Simulation summary

r2SCAN predicts that Nb2P3Ta [Imm2, #44] has a volume of the conventional unit cell (24 atoms) of 381.5 Å³ and a volume per atom of 15.90 Å³. PBEsol predicts that K2TaNbO6 [Imm2] has a volume of the conventional unit cell of 254.7 Å³, a number of formula units Z of 2 and a volume per atom of 12.73 Å³.